First-principles data

monoclinic CsZn5Cl11 (C2/m)
functional: r2SCAN
non-SOC r2SCAN band gap: 4.46 eV